| Formula | Space group | Method | Remark | Result |
|---|---|---|---|---|
| orthorhombic Y12Ni5Pd2 | Imm2, #44 | r2SCAN meta-GGA | - | total magnetic moment per formula unit 3.34 Bohr magnetons |
| RuV2O6 | P21/c | r²SCAN+U | the magnetic order is undecided | total spin moment per formula unit 1.99 μB |
| orthorhombic VWP2 | Imm2, #44 | DFT (PBEsol) | - | magnetic moment per formula unit 0.00 μB |
| SrRh2SnP | P4/nmm | r2SCAN meta-GGA | - | net moment 0.00 μB/formula unit |
| δ-MoN | P63mc | RPBE | - | total magnetization 0.00 μB per formula unit |
| NaAg3Th2O6 | C2/m | r2SCAN meta-GGA | - | net moment per formula unit 0.00 μB |
| ZrNb5 | P-3m1 | r²SCAN+rVV10 | - | total spin moment per formula unit 0.00 μB |
| orthorhombic Pt2HfSi | Cmcm, #63 | DFT (PBEsol) | - | total spin moment 0.00 μB per formula unit |
| orthorhombic KTlTe3 | Imm2, #44 | r2SCAN meta-GGA | - | total spin moment per formula unit 0.00 μB |
| tetragonal NbRh2Fe | P4/mmm, #123 | rVV10 | other calculations of this phase find no net moment | magnetic moment 3.15 μB per formula unit |
| CeCoSb2 | P4/nmm | r²SCAN+rVV10 | the magnetic order is undecided | total magnetic moment per formula unit 0.5 Bohr magnetons |
| orthorhombic RuCo4Ni | Amm2, #38 | WC | another spin order may be lower | magnetic moment 6.71 μB/formula unit |
| rhombohedral KGdSe2 | R-3m, #166 | HSE06 hybrid DFT | other calculations of this phase find no net moment | total magnetization 7.0 μB per formula unit |
| MnFePtNi | P4mm | DFT (PBE) | not the ground state | net moment 7.72 μB/formula unit |
| orthorhombic BaGeH | Cmcm, #63 | r2SCAN meta-GGA | - | magnetic moment per formula unit 0.00 μB |
| Tl4PbSe3 | I4/mcm | r²SCAN+rVV10 | - | total spin moment 0.00 μB/formula unit |
| monoclinic DySc(BO3)2 | C2, #5 | r2SCAN meta-GGA | 4f moments left out | magnetic moment 0.00 μB per formula unit |
| orthorhombic CaAl2B6 | Pbam, #55 | r2SCAN meta-GGA | - | magnetic moment 0.00 μB/formula unit |
| rhombohedral Cs4Th3O8 | R-3m, #166 | r2SCAN meta-GGA | - | total spin moment 0.00 μB/formula unit |
| orthorhombic Ge3Ru2O10 | Cmmm, #65 | r2SCAN meta-GGA | - | total spin moment 0.04 μB per formula unit |
| tetragonal MnFe3 | P4/mmm, #123 | DFT (PBEsol) | other calculations of this phase find no net moment | total magnetic moment 7.16 μB per formula unit |
| Ag40BiSb7S32 | Cm | r²SCANh | - | total magnetic moment per formula unit 0.00 Bohr magnetons |
| tetragonal YCo2Zn9 | I41/amd, #141 | r2SCAN meta-GGA | - | total magnetization 0.00 μB per formula unit |
| cubic Ag3AsO4 | P-43n, #218 | r2SCAN meta-GGA | - | magnetic moment 0.00 μB per formula unit |